First-principles data

Cr3TeSe2 in Cmcm by r2SCAN+rVV10 → volume of the unit cell (Z = 4) 490.3 Å³, volume per atom 20.43 Å³
Hf3Sn2 in P4/mbm by DFT-PBEsol → unit cell volume 215.0 Å³, number of formula units Z 2
mercury zinc sulfide (HgZn2S3) in Cmc2_1 by Stillinger-Weber (force field) → unit cell volume (24 atoms) 516.0 Å³, volume per atom 21.50 Å³
strontium titanium zirconium sulfide (Sr2TiZrS6) in P4/mmm by MACE-MPA-0 (machine-learned potential) → cell volume (10 atoms) 237.4 Å³, volume per atom 23.74 Å³
K2HfF4BrCl in Cm by vdW-DF3-opt1 → volume of the unit cell 367.3 Å³, number of formula units Z 2
MgNbNi2 intermetallic in Fm-3m by DFT-PBEsol → volume of the unit cell 219.1 Å³, number of formula units Z 4, volume per atom 13.69 Å³
MnP-type CoP by vdW-DF2 → volume of the conventional unit cell (Z = 4) 102.5 Å³
BiTe2Cl4 in P-1 by HSE06+D3 → cell volume V (14 atoms) 478.6 Å³
Zr in Fm-3m by LAK → unit cell volume (4 atoms) 99.43 Å³
LuHf2Pt3Sn2Bi in I-4m2 by DFT-r2SCAN → conventional cell volume 400.0 Å³, number of atoms in the cell 18
SnGeS2 in Pmc2_1 by rev-vdW-DF2 → volume of the conventional unit cell 183.5 Å³, number of formula units Z 2
Cs2SiAs2 in Ibam by r2SCAN+rVV10 → volume of the conventional unit cell 699.2 Å³, number of formula units Z 4